Calculated properties

We ran PBEsol+DMFT on TaRu2P2 (P-3m1) and found that its Sommerfeld parameter γ is 9.285 mJ/(mol K²).

We ran PBEsol+DMFT on Ru4IrCoSi2 (P-4m2, No. 115) and found that its Sommerfeld parameter γ is 31.376 mJ/(mol K²).